DFT results

DFT-HSE06 gives Ge3Si3C4 in R3m (at 4 GPa) a density of states within about 0.2 eV of the Fermi energy of 0.147 states/eV per atom.
DFT-r2SCAN gives IrPt2 in P-3m1, no. 164 a ΘD (elastic) of 301.5 K.
DFT-r2SCAN predicts that Ni3InAs in Pbcm, no. 57 has a Fermi-level density of states of 0.49 per eV per atom.
r2SCAN+U predicts that MgZn2Ti3O8 in C2/m, no. 12 has a modulus of the zinc nuclear quadrupole coupling e²Qq/h of 3.55 MHz and a highest nuclear quadrupole resonance frequency of zinc of 0.980 MHz.
DFT-r2SCAN predicts that SrZnOTe in P63mc, no. 186 has an ion-clamped dielectric constant of 5.45, an ionic dielectric constant of 5.47, a RI of 2.33, a birefringence of 0.306, a R (below Eg) of 0.160 and an electronic polarizability of 13.4 Å³ per formula unit.
DFT-r2SCAN predicts that Hf4ZnP in I422, no. 97 (remark: doubtful) has a phonon-limited basal-plane resistivity at 300 K of 74.83 micro-ohm cm, a phonon-induced electrical resistivity in the c direction at 300 K of 45.08 micro-ohm cm, a total EPC strength λ of 0.545 and a mean free path of electrons at 300 K of 2.904 nm.
DFT-r2SCAN gives K3NaZn2F8 in P-3m1, no. 164 an E_above_hull of 87 meV atom⁻¹, a cohesive energy of the solid of 3.76 eV atom⁻¹ and a ρ of 3.12 g cm⁻³.
r2SCAN+rVV10 predicts that CrSiSe3 in R-3, no. 148 (at T = 600 K) has a lattice thermal conductivity of 8.6 W m⁻¹ K⁻¹, an isotopically pure lattice thermal conductivity of 8.7 W m⁻¹ K⁻¹, a κ_lat (grain size 100 nm) of 5.1 W m⁻¹ K⁻¹, a lattice thermal diffusivity of 4.7 mm²/s, a volumetric specific heat at constant volume of 1.83 MJ/(m³ K) and a heat-capacity-weighted anharmonic phonon linewidth as a percentage of frequency of 1.6.
HSE12 gives an atomically thin sheet of BiSF in P3m1, no. 156 (1-layer) a calculated lowest direct band-gap energy E_dir of 3.297 eV.
DFT-r2SCAN predicts that KOH·H2O in P21/c, no. 14 has an E_above_hull of 0.0 meV atom⁻¹, a cohesive energy of the solid of 3.56 eV atom⁻¹ and a ρ of 2.00 g cm⁻³.
DFT-r2SCAN gives SrPdPtSn in R3m a C11 of 155 GPa, a C12 of 74.5 GPa, a C13 of 29.8 GPa, a C33 of 81.0 GPa, a C44 of 17.0 GPa and a C14 of -1.2 GPa.
DFT-HSE06 predicts that Cl substituting for O in Sn2OF5 in C2/m (1 in 4) has a calculated largest energy gap near the Fermi level of 2.785 eV and a calculated energy of the lowest unoccupied state relative to the highest occupied state of 0.000 eV.
DFT-r2SCAN predicts that the InGaAs2(110)–HfN interface has an interfacial energy per unit area (γ_int) of 1.44 J/m^2.
r2SCAN+U predicts that SrFePuO6 in P-31c, no. 163 has an E_above_hull of 72 meV atom⁻¹, a ρ of 6.08 g cm⁻³ and a DFT+SOC formation energy of -2.554 eV atom⁻¹.
DFT-r2SCAN gives ScPd4Sb in C2/m, no. 12 a Fermi-level density of states of 0.37 per eV per atom.
r2SCAN+rVV10 with HSE06 band edges gives a vanadium atom occupying a tin lattice site in MgIn2SnAs4 in I-42m, no. 121 a ZPL (h⁺ capture at q = -1) of 0.53 eV, a Franck-Condon shift dFC for capture of a hole by a center of charge -1 of 0.12 eV, a mean phonon energy ħω for hole capture at q = -1 of 26 meV, a S (Huang–Rhys, lower bound) for h⁺ capture at q = -1 of 4.5, a classical NMP hole-capture barrier (initial charge state -1) of 0.37 eV and an emission peak energy for radiative hole capture in charge state -1 of 0.41 eV.
r2SCAN+rVV10 predicts that Cu6TiNbTe8 in P-4m2, no. 115 has a resistivity × MFP, worst axis of 40.1 ×10⁻¹⁶ Ω m².
DFT-r2SCAN predicts that TiMnCo2Ir2In2 in P-4m2, no. 115 has a per-atom electron population of the occupied Ti(3d) states of 2.8, a Ti 3d-band center vs. EF (occupied states) of -2.36 eV, a per-atom electron population of the occupied Mn(3d) states of 5.6, a Mn 3d-band center vs. EF (occupied states) of -2.52 eV, a per-atom electron population of the occupied Co(3d) states of 7.9 and a Co 3d-band center vs. EF (occupied states) of -1.79 eV.
GW (G0W0@PBEsol) gives a neutral native cadmium interstitial (Cd_i) in CdSn3Zn2O6 in Pm, no. 6 (supercell size: 24 atoms) a calculated largest energy gap near the Fermi level of 0.632 eV and a calculated energy of the lowest unoccupied state relative to the highest occupied state of 0.632 eV.
DFT-r2SCAN predicts that RuSbAs in P2/m, no. 10 has an enthalpy of formation of -0.27 eV atom⁻¹.
r2SCAN+rVV10 gives Rb3FeSe4 in C2 a hole band mass in a direction inclined at 6° to [001] of 1.4 m_e, a m*h,b of 3.1 m_e and an effective hole mass along a direction tilted 6° from the normal to the b–c plane of 3.5 m_e.
DFT-HSE06 gives the (100) surface of ThPtSn in F-43m (ending in ThSn over Pt, from the bulk band edges) a surface IP of 4.01 eV.
r2SCAN+U shifted to the HSE06 gap gives RbPbMoF6 in Imma, no. 74 a static index of refraction (electronic only) of 1.63, an ion-clamped dielectric constant of 2.66, a n(589 nm) of 1.66, a birefringence in the long-wavelength limit of 0.033, a birefringence value (Δn) at λ = 589 nm of 0.038 and an Abbe number Vd of 33.
DFT-r2SCAN predicts that the F 1s photoelectron line of silver(II) hexafluoroantimonate in P-1, no. 2 (reference: LiF, in space group 225) has a XPS binding energy shift of 0.61 eV, an initial-state core-level shift of 1.74 eV and a final-state screening contribution to the chemical shift of -1.13 eV.
DFT-r2SCAN predicts that VPd3Au2 in Cmmm, no. 65 has a Fermi-level density of states of 0.53 per eV per atom.
r2SCAN+rVV10 predicts that calcium triphosphide in C2/m, no. 12 has a crystal elongation from the Wulff construction of 1.09, a flatness of the minimum-surface-energy crystal shape of 1.218, a dominant facet family's share of the equilibrium crystal shape (ECS) area of 34 %, a Wulff-averaged surface energy of 0.83 J/m^2, a ΔEf (5 nm particle) of -0.630 eV atom⁻¹ and a sphericity Ψ of the equilibrium particle shape of 0.92.
DFT-r2SCAN gives RbLiCrO4 in P63, no. 173 a modulus of the lithium nuclear quadrupole coupling e²Qq/h of 0.031 MHz, a highest nuclear quadrupole resonance frequency of lithium of 0.016 MHz, a principal EFG component Vzz at the Cr site of 0.56 ×10²¹ V/m², an asymmetry parameter of the electric field gradient at Cr of 0.00, a modulus of the chromium nuclear quadrupole coupling e²Qq/h of 2.04 MHz and a highest nuclear quadrupole resonance frequency of chromium of 1.02 MHz.
DFT-r2SCAN predicts that Y3Pt3Ga8 in C2/m, no. 12 has a bare intraband plasma frequency ħω_p of 3.35 eV, a minimum unscreened plasma energy over polarizations of 2.39 eV, a lowest plasmon frequency of 14.67 eV, a plasmonic figure of merit −ε′/ε″ at 633 nm of 0.06, a solar energy absorption of an opaque layer of 40 % and a T_lum (film thickness 10 nm) of 20 %.
r2SCAN+rVV10 predicts that cubic MgAl2O4(100) covered by tetragonal ZrSiSe(001) has an interface dipole (ID) of -0.12 eV.
DFT-HSE06 gives the vacancy-aluminum pair (V_O–Al_Zr) in monoclinic zirconium dioxide (remark: shallow levels aren't counted) a maximum stable defect charge q of 2 e and a most negative thermodynamically stable charge state of -1 e.
DFT-r2SCAN predicts that the (011) surface plane of Cu7Ag in Pmmm, no. 47 (top layer Cu, then Cu, Cu, Cu and Ag and, on the other side, top layer Cu, then Cu, Cu and Ag) has an averaged surface energy E_surf of 1.65 J/m^2 and a mean tensile surface stress averaged over in-plane directions of 1.5 N/m.
DFT-r2SCAN gives La7Rh17P12 in C2/m, no. 12 a Drude plasma frequency of 1.63 eV, a Fermi-surface rms average of vF of 2.07 ×10⁵ m/s, a ρλ of 41.1 ×10⁻¹⁶ Ω m², a minimum unscreened plasma frequency of 1.01 eV, a ħω_p (max) of 2.26 eV and a resistivity scaling figure of merit ρλ for the best axis of 22.3 ×10⁻¹⁶ Ω m².